crystal & symmetry & functional & remark & result \\
\hline
orthorhombic CdMg$_2$Se$_2$Te & Cmc2$_1$ & PET-OMat-S (machine-learned potential) & - & arithmetic mean of the Voigt and Reuss shear moduli 14.60 GPa; modulus of elasticity (Hill average) 39.15 GPa; ν$_H$ 0.341; polycrystalline longitudinal elastic wave velocity v$_l$ 3.829 km s⁻¹; speed of sound (shear waves, polycrystal) 1.883 km s⁻¹; θ$_D$ from elastic constants 202.6 K \\
CaAg6Si2 & P4/mmm & PBEsol & doubtful & arithmetic mean of the Voigt and Reuss shear moduli 37.05 GPa; modulus of elasticity (Hill average) 98.96 GPa; elastic stiffness constant C$_{12}$ 54.10 GPa; elastic stiffness constant C$_{33}$ 143.9 GPa; ν$_H$ 0.336; polycrystalline longitudinal elastic wave velocity v$_l$ 4.426 km s⁻¹ \\
ScBrI2 & C2/m & rVV10 & - & arithmetic mean of the Voigt and Reuss shear moduli 12.65 GPa; modulus of elasticity (Hill average) 31.73 GPa; ν$_H$ 0.254 \\
orthorhombic Li$_2$RbF$_3$ & Immm & SevenNet-l3i5 (machine-learned potential) & - & arithmetic mean of the Voigt and Reuss shear moduli 16.02 GPa; modulus of elasticity (Hill average) 42.62 GPa; ν$_H$ 0.330 \\
orthorhombic MnRbCsF$_5$ & Pmmm & SevenNet-l3i5 (machine-learned potential) & - & arithmetic mean of the Voigt and Reuss shear moduli 9.78 GPa; modulus of elasticity (Hill average) 25.18 GPa; ν$_H$ 0.287; polycrystalline longitudinal elastic wave velocity v$_l$ 3.040 km s⁻¹; speed of sound (shear waves, polycrystal) 1.661 km s⁻¹; θ$_D$ from elastic constants 198.1 K \\
orthorhombic Ir$_4$EuSrGe$_4$ & Cmmm & MACE-MPA-0 (machine-learned potential) & - & arithmetic mean of the Voigt and Reuss shear moduli 54.96 GPa; modulus of elasticity (Hill average) 137.4 GPa; ν$_H$ 0.250; polycrystalline longitudinal elastic wave velocity v$_l$ 3.841 km s⁻¹; speed of sound (shear waves, polycrystal) 2.218 km s⁻¹; θ$_D$ from elastic constants 273.3 K \\
monoclinic Zn$_2$BaCs$_2$Se$_3$S & Cm & PBEsol & - & arithmetic mean of the Voigt and Reuss shear moduli 12.13 GPa; modulus of elasticity (Hill average) 29.71 GPa; ν$_H$ 0.225; polycrystalline longitudinal elastic wave velocity v$_l$ 2.697 km s⁻¹; speed of sound (shear waves, polycrystal) 1.607 km s⁻¹ \\
cubic InHf$_3$N$_4$ & Pm$\bar{3}$m & PET-OMAD-S (machine-learned potential) & - & arithmetic mean of the Voigt and Reuss shear moduli 129.2 GPa; modulus of elasticity (Hill average) 326.3 GPa; Γ-point frequency of the computational cell's topmost phonon branch 494.4 1/cm; mixing energy relative to HfN and InN in the Fm$\bar{3}$m structure 122.1 meV per atom; ν$_H$ 0.263; polycrystalline longitudinal elastic wave velocity v$_l$ 5.677 km s⁻¹ \\
MnCuNi2Al4 & P4/mmm & MACE-MPA-0 (machine-learned potential) & - & arithmetic mean of the Voigt and Reuss shear moduli 57.36 GPa; modulus of elasticity (Hill average) 149.0 GPa; elastic stiffness constant C$_{11}$ 239.2 GPa; elastic stiffness constant C$_{12}$ 47.51 GPa; elastic stiffness constant C$_{13}$ 111.7 GPa; elastic stiffness constant C$_{33}$ 123.4 GPa \\
Co4PtNi & Pmm2 & EAM (force field) & - & arithmetic mean of the Voigt and Reuss shear moduli 57.32 GPa; modulus of elasticity (Hill average) 155.8 GPa; ν$_H$ 0.359; polycrystalline longitudinal elastic wave velocity v$_l$ 4.725 km s⁻¹; speed of sound (shear waves, polycrystal) 2.214 km s⁻¹; θ$_D$ from elastic constants 327.9 K \\
trigonal Sr$_2$H$_2$O$_2$ClBr & P3m1 & SevenNet-0 (machine-learned potential) & - & arithmetic mean of the Voigt and Reuss shear moduli 13.54 GPa; modulus of elasticity (Hill average) 35.57 GPa; elastic stiffness constant C$_{11}$ 59.63 GPa; elastic stiffness constant C$_{12}$ 24.63 GPa; elastic stiffness constant C$_{13}$ 18.72 GPa; elastic stiffness constant C$_{33}$ 46.01 GPa \\
orthorhombic W$_3$RuO$_8$ & Immm & PET-OMAD-S (machine-learned potential) & - & arithmetic mean of the Voigt and Reuss shear moduli 103.3 GPa; modulus of elasticity (Hill average) 274.7 GPa; Γ-point frequency of the computational cell's topmost phonon branch 830.8 1/cm; ν$_H$ 0.329; polycrystalline longitudinal elastic wave velocity v$_l$ 6.401 km s⁻¹; speed of sound (shear waves, polycrystal) 3.232 km s⁻¹ \\
trigonal CrCdTlCl$_6$ & P312 & MACE-MPA-0 (machine-learned potential) & - & arithmetic mean of the Voigt and Reuss shear moduli 6.10 GPa; modulus of elasticity (Hill average) 16.01 GPa; elastic stiffness constant C$_{11}$ 33.53 GPa; elastic stiffness constant C$_{12}$ 16.69 GPa; elastic stiffness constant C$_{13}$ 7.90 GPa; elastic stiffness constant C$_{33}$ 13.70 GPa \\
cubic MoTa & Fd$\bar{3}$m & EAM (force field) & - & arithmetic mean of the Voigt and Reuss shear moduli 94.09 GPa; modulus of elasticity (Hill average) 248.3 GPa; elastic stiffness constant C$_{11}$ 340.6 GPa; elastic stiffness constant C$_{12}$ 174.0 GPa; elastic stiffness constant C$_{44}$ 102.0 GPa; ν$_H$ 0.320 \\
tetragonal AuBaGe$_3$ & I4mm & MACE-MPA-0 (machine-learned potential) & - & arithmetic mean of the Voigt and Reuss shear moduli 23.30 GPa; modulus of elasticity (Hill average) 62.04 GPa; elastic stiffness constant C$_{11}$ 90.48 GPa; elastic stiffness constant C$_{12}$ 51.51 GPa; elastic stiffness constant C$_{13}$ 44.97 GPa; elastic stiffness constant C$_{33}$ 88.38 GPa \\
monoclinic AgCuGeS$_2$Te & Cm & PET-MAD-S 1.6 (machine-learned potential) & - & arithmetic mean of the Voigt and Reuss shear moduli 19.32 GPa; modulus of elasticity (Hill average) 52.04 GPa; ν$_H$ 0.347; polycrystalline longitudinal elastic wave velocity v$_l$ 3.964 km s⁻¹; speed of sound (shear waves, polycrystal) 1.919 km s⁻¹; θ$_D$ from elastic constants 225.8 K \\
tetragonal CoFeSrP$_2$ & I$\bar{4}$m2 & MACE-MPA-0 (machine-learned potential) & - & arithmetic mean of the Voigt and Reuss shear moduli 45.91 GPa; modulus of elasticity (Hill average) 118.2 GPa; elastic stiffness constant C$_{11}$ 196.2 GPa; elastic stiffness constant C$_{12}$ 53.43 GPa; elastic stiffness constant C$_{13}$ 64.62 GPa; elastic stiffness constant C$_{33}$ 105.7 GPa \\
rhombohedral SnSb$_3$ & R$\bar{3}$m & SevenNet-0 (machine-learned potential) & - & arithmetic mean of the Voigt and Reuss shear moduli 17.87 GPa; modulus of elasticity (Hill average) 45.14 GPa; elastic stiffness constant C$_{11}$ 61.10 GPa; elastic stiffness constant C$_{12}$ 19.04 GPa; elastic stiffness constant C$_{13}$ 21.39 GPa; elastic stiffness constant C$_{33}$ 42.74 GPa \\
rhombohedral NiRuTa$_2$Si$_2$ & R3m & MACE-MPA-0 (machine-learned potential) & - & arithmetic mean of the Voigt and Reuss shear moduli 65.02 GPa; modulus of elasticity (Hill average) 177.7 GPa; elastic stiffness constant C$_{11}$ 295.1 GPa; elastic stiffness constant C$_{12}$ 169.2 GPa; elastic stiffness constant C$_{13}$ 185.6 GPa; elastic stiffness constant C$_{33}$ 340.4 GPa \\
wurtzite beryllium telluride & - & WC & - & arithmetic mean of the Voigt and Reuss shear moduli 40.19 GPa; modulus of elasticity (Hill average) 98.65 GPa; elastic stiffness constant C$_{11}$ 118.7 GPa; elastic stiffness constant C$_{12}$ 36.00 GPa; elastic stiffness constant C$_{13}$ 23.82 GPa \\
trigonal Zn$_3$Hg$_3$Se$_5$Te & P3m1 & r²SCAN & - & arithmetic mean of the Voigt and Reuss shear moduli 18.38 GPa; modulus of elasticity (Hill average) 49.41 GPa; elastic stiffness constant C$_{11}$ 75.42 GPa; elastic stiffness constant C$_{12}$ 41.18 GPa; elastic stiffness constant C$_{13}$ 35.64 GPa \\
trigonal PtHfS$_3$Te & P3m1 & rVV10 & - & arithmetic mean of the Voigt and Reuss shear moduli 22.73 GPa; modulus of elasticity (Hill average) 57.20 GPa; elastic stiffness constant C$_{11}$ 124.0 GPa; elastic stiffness constant C$_{12}$ 31.92 GPa; elastic stiffness constant C$_{13}$ 17.60 GPa \\
rhombohedral Cd$_3$Zn$_2$S$_3$Se$_2$ & R3m & MACE-MPA-0 (machine-learned potential) & - & arithmetic mean of the Voigt and Reuss shear moduli 16.85 GPa; modulus of elasticity (Hill average) 45.32 GPa; elastic stiffness constant C$_{11}$ 73.36 GPa; elastic stiffness constant C$_{12}$ 33.89 GPa; elastic stiffness constant C$_{13}$ 32.59 GPa; elastic stiffness constant C$_{33}$ 96.57 GPa \\
InCaSr₂N & P4/mmm & MACE-MPA-0 (machine-learned potential) & - & arithmetic mean of the Voigt and Reuss shear moduli 23.44 GPa; modulus of elasticity (Hill average) 58.78 GPa; elastic stiffness constant C$_{11}$ 65.66 GPa; elastic stiffness constant C$_{12}$ 27.22 GPa; elastic stiffness constant C$_{13}$ 27.14 GPa; elastic stiffness constant C$_{33}$ 64.09 GPa \\